DFT results

With GGA-PBEsol, we obtain for orthorhombic Bi4Pt4Zr2Hf (space group Fmm2) a cell volume V (44 atoms) of 1060 Å³.
Calculations on Ti15Ru (space group Pm-3m) with GGA-PBEsol yield a cell volume V (16 atoms) of 259.3 Å³.
Calculations on Ga2Al4PNAs4 (space group Cm) with LDA yield a cell volume V (24 atoms) of 466.6 Å³ and a volume per atom of 19.44 Å³.
Calculations on SrGeRuO5 (space group C2/c) with r²SCAN yield a cell volume V (Z = 4) of 410.9 Å³.
Calculations on hexagonal ordered Si0.5Sn0.5 (space group P63mc) with GGA-PBEsol yield a cell volume V of 323.0 Å³, a number of atoms in the cell of 12 and a volume per atom of 26.91 Å³.
With GGA-PBEsol, we obtain for Mn5Ga (space group Cmmm) a cell volume V (Z = 2) of 133.3 Å³.
With PET-OMat-S (machine-learned potential), we obtain for tetragonal gallium monoselenide (space group I4/mcm) a cell volume V (Z = 8) of 389.1 Å³.
With MACE-MPA-0 (machine-learned potential), we obtain for tetragonal BiGa3Te2 (space group I4/mmm) a cell volume V of 317.4 Å³, a number of formula units Z of 2 and a volume per atom of 26.45 Å³.
With SevenNet-0 (machine-learned potential), we obtain for CaSn3Ta4O14 (space group R-3m) a cell volume V (hexagonal axes, Z = 3) of 914.5 Å³ and a volume per atom of 13.86 Å³.
Calculations on triclinic MoNOF7 (space group P-1) with r2SCAN+rVV10 yield a cell volume V of 249.6 Å³, a number of formula units Z of 2 and a volume per atom of 12.48 Å³.
With OFR2, we obtain for Ca4AsS2Cl (space group I4/mmm) a cell volume V of 377.7 Å³ and a number of atoms in the cell of 16.
With r2SCAN+rVV10, we obtain for tetragonal AlNi6Ta (space group P4/mmm) a cell volume V of 90.84 Å³ and a number of formula units Z of 1.
With PET-OMat-S (machine-learned potential), we obtain for monoclinic Al2In4NAs5 (space group Pm) a cell volume V (12 atoms) of 298.9 Å³.
Calculations on cubic MnCeBa2O6 (space group Fm-3m) with r²SCAN yield a cell volume V (Z = 4) of 569.6 Å³.
Calculations on Ta2Mo (space group Fmmm) with GGA-PBE yield a cell volume V (Z = 4) of 208.6 Å³ and a volume per atom of 17.38 Å³.
Calculations on rhombohedral Ru5W2 (space group R-3m) with GGA-PBEsol yield a cell volume V (hexagonal axes) of 296.1 Å³ and a number of atoms in the cell of 21.
With HSE, we obtain for trigonal Ta2Ba3RaO9 (space group P-3m1) a cell volume V (Z = 1) of 259.8 Å³.
Calculations on tetragonal CuRbO (space group I4/mmm) with GGA-PBE yield a cell volume V (24 atoms) of 548.2 Å³ and a volume per atom of 22.84 Å³.
With GGA-PBEsol, we obtain for HgZn3SeTe3 (space group R3m) a cell volume V (hexagonal axes) of 672.8 Å³ and a number of atoms in the cell of 24.
Calculations on tetragonal PdTi2ScN (space group I4/mcm) with LDA yield a cell volume V (Z = 4) of 275.7 Å³.
Calculations on C14H20CoN8O8 (space group P-1) with r2SCAN+rVV10 yield a cell volume V of 461.6 Å³, a number of atoms in the cell of 51 and a volume per atom of 9.050 Å³.
Calculations on La3CrSbN3 (space group P63/m) with r2SCAN+rVV10 yield a cell volume V (Z = 2) of 328.6 Å³.
With PET-OMat-S (machine-learned potential), we obtain for orthorhombic FeMgLiO3 (space group Imm2) a cell volume V of 112.4 Å³ and a number of formula units Z of 2.
With rev-vdW-DF2, we obtain for trigonal GaBNP (space group P3m1) a cell volume V of 53.32 Å³, a number of formula units Z of 1 and a volume per atom of 13.33 Å³.